Calculated properties

Task: estimate the r2SCAN+rVV10 result for Pd₃Se₆S₂ (R3̄, rhombohedral).
Answer: unit cell volume (hexagonal axes) 664.3 Å³ and number of formula units Z 3

Q: What does r2SCAN+rVV10 give for HfTeS₄ (P2/m, monoclinic)?
A: The unit cell volume (Z = 1) is 142.0 Å³.

Task: estimate the r2SCAN+rVV10 result for NH₄PbI₃ (Pnma, orthorhombic).
Answer: unit cell volume 839.9 Å³, number of atoms in the cell 36 and volume per atom 23.33 Å³

Task: estimate the rVV10 result for Ta₂Sn₂S₇Se (P3m1, trigonal).
Answer: unit cell volume 265.8 Å³ and number of formula units Z 1

Q: What does r2SCAN+D3(BJ)-ATM give for CaCuAl (Pnma, orthorhombic)?
A: The unit cell volume is 232.5 Å³ and the number of atoms in the cell is 12.

Task: estimate the DFT-LDA result for CoB (Pnma, orthorhombic).
Answer: unit cell volume 58.96 Å³ and number of formula units Z 4

Task: estimate the DFT (r2SCAN) result for RbB₆ (Pm3̄m, cubic).
Answer: unit cell volume (Z = 1) 77.42 Å³

Task: estimate the DFT (PBEsol) result for BaSrZr₂O₆ (Pmm2, orthorhombic).
Answer: unit cell volume (10 atoms) 144.0 Å³

Q: What does MACE-MPA-0 (machine-learned potential) give for GeScBiSe2Te2 (Pmm2)?
A: The unit cell volume is 416.0 Å³ and the number of formula units Z is 2.

Q: What does BEEF-vdW give for Ta₃W₂ (C2/m, monoclinic)?
A: The unit cell volume (Z = 4) is 346.9 Å³ and the volume per atom is 17.35 Å³.

Task: estimate the DFT (r2SCAN) result for CdZn₃Te₄ (I4̄2m, tetragonal).
Answer: unit cell volume 477.6 Å³ and number of formula units Z 2

Task: estimate the DFT (r2SCAN) result for Sc₆Sn₂P (P6̄2m, hexagonal).
Answer: unit cell volume 196.6 Å³ and number of formula units Z 1

Task: estimate the PET-OMat-S (machine-learned potential) result for InPb (R3̄m, rhombohedral).
Answer: unit cell volume (hexagonal axes, Z = 3) 179.9 Å³ and volume per atom 29.98 Å³

Q: What does r2SCAN+rVV10 give for Rb₂TiOCl₄ (P4mm, tetragonal)?
A: The unit cell volume is 216.5 Å³, the number of formula units Z is 1 and the volume per atom is 27.06 Å³.

Q: What does OFR2 give for cubic LuH₂?
A: The unit cell volume (Z = 4) is 122.3 Å³ and the volume per atom is 10.19 Å³.

Q: What does DFT (r2SCAN) give for YAuAl (Pnma)?
A: The unit cell volume (Z = 4) is 248.9 Å³.

Task: estimate the DFT (r2SCAN) result for Sc₂Nb₂AuAg (Cm, monoclinic).
Answer: unit cell volume 228.4 Å³ and number of formula units Z 2

Q: What does MACE-MPA-0+D3(BJ) (machine-learned potential) give for YLuAl2O6 (P-3m1)?
A: The unit cell volume is 115.1 Å³, the number of formula units Z is 1 and the volume per atom is 11.51 Å³.

Q: What does r2SCAN+rVV10 give for Y5Si3 (P63/mcm)?
A: The unit cell volume is 393.3 Å³ and the number of atoms in the cell is 16.

Q: What does DFT (PBE) give for GdNbN2S (Cmcm)?
A: The unit cell volume is 310.2 Å³, the number of formula units Z is 4 and the volume per atom is 15.51 Å³.

Q: What does rev-vdW-DF2 give for Li₃Pt₂ (R3̄m, rhombohedral)?
A: The unit cell volume (hexagonal axes, Z = 3) is 198.3 Å³.

Q: What does DFT (PBEsol) give for ScAgSe2 (P3m1)?
A: The unit cell volume is 91.73 Å³, the number of atoms in the cell is 4 and the volume per atom is 22.93 Å³.

Q: What does MACE-MPA-0 (machine-learned potential) give for Hf₃GeO₈ (P2/m, monoclinic)?
A: The unit cell volume is 143.5 Å³ and the number of formula units Z is 1.

Q: What does OFR2 give for NaBaBO3 (C2/m)?
A: The unit cell volume is 317.2 Å³ and the number of formula units Z is 4.